compound	symmetry	method	remark	result
SbSiTe₃	R3m	r²SCAN+rVV10	-	magnetic moment 0.00 μB per formula unit
SnVTi₂Se₈	P-3m1	vdW-DF-cx	another spin order may be lower	total magnetic moment 1.08 μB/formula unit
SrAl2O4	R-3	r²SCAN	-	total magnetic moment 0.00 μB/formula unit
Li4TiO4	Cmcm	r²SCAN	-	total magnetic moment 0.00 μB/formula unit
theta-copper dialuminide	I4/mcm	r²SCAN	-	net magnetic moment 0.00 μB per formula unit
Co₃Fe₂Ge	Cmmm	r²SCAN	-	net magnetic moment 10.85 μB/formula unit
Hf2Co2Pt	P4/mbm	HSE	-	net moment 1.76 μB/formula unit
Al₃Sr₃Ge₂SbO₁₄	P321	r²SCAN	-	magnetic moment 0.00 μB per formula unit
TiLaO	P4/nmm	GGA-PBEsol	another spin order may be lower	total magnetic moment per formula unit 0.86 μB
RbCl₈	C2/m	r²SCAN+rVV10	-	magnetic moment 0.00 μB per formula unit
Mo₂VO₆	P4₂/mnm	r²SCAN	-	magnetic moment 0.00 μB/formula unit
CsCu2F7	I4/mmm	r²SCAN	-	net magnetic moment 0.00 μB per formula unit
Fe3Ge	Pm-3m	r²SCAN	-	total spin moment per formula unit 7.85 μB
Nb₅Cr₇O₂₄	Cmm2	r²SCAN	the magnetic order is undecided	magnetic moment per formula unit 19.00 μB
Mn2HfTiO6	R3	r²SCAN	-	magnetic moment 0.00 μB per formula unit
NaCuTe	P4/nmm	r²SCAN+rVV10	-	net moment per formula unit 0.00 μB
CrAsSiO	Pmma	DFT-LDA	another spin order may be lower	total spin moment 2.36 μB per formula unit
MnTlCsO₃	P2₁/m	r²SCAN+U	-	net magnetic moment 0.00 μB per formula unit
Ru₂USi₂	I4/mmm	GGA-PBE	in its own antiferromagnetic order	total spin moment per formula unit 0.00 μB
VNb₂Ti₆	C2/m	r²SCAN	-	net magnetic moment 0.00 μB per formula unit
HfNiO₃	R3c	revPBE	-	magnetic moment per formula unit 0.00 μB
cadmium iodide	P4₂/nmc	r²SCAN+rVV10	-	total magnetic moment 0.00 μB per formula unit
PbNaP	P6₃mc	rev-vdW-DF2	-	total magnetic moment 0.00 μB/formula unit
GaZnRh₄CsAs₂	P4/mmm	r²SCAN	-	total magnetic moment 0.00 μB/formula unit
Au₂Cs₄O	C2/m	r²SCAN	-	magnetic moment 0.00 μB per formula unit
LiBiSe2	Fd-3m	HSEsol	-	total spin moment per formula unit 0.00 μB
Rb3LuGe3O9	Pnma	r²SCAN	-	net magnetic moment 0.00 μB/formula unit
Hf3Fe2Zn	P4/mmm	r²SCAN	-	magnetic moment per formula unit 0.00 μB
CoZr₂	I4/mmm	DFT-LDA	-	magnetic moment 0.23 μB/formula unit
ZnCdBaO₃	Imm2	r²SCAN	-	magnetic moment 0.00 μB/formula unit
NaFeSnO4	Pmc21	HSE	-	total magnetic moment per formula unit 5.00 μB
Al₆ZnNi₃	P-3m1	GGA-PBEsol	-	total magnetic moment per formula unit 0.00 μB